Simulation summary

Compound  Symmetry  System  Functional  Remark  RPBE activation energy for H₂ dissociation from the gas phase [eV]  RPBE energy barrier for H₂ dissociation from the molecularly adsorbed state [eV]  Transition-state energy E_TS for dissociative adsorption of H₂ with the RPBE functional [eV]  RPBE dissociative adsorption energy of H₂ (adjacent fragments) [eV]
Pd₆AsS  Pmc2₁, orthorhombic  (001) face  RPBE  on the second side of (001), next to Pd  0.30  0.49  0.30  0.01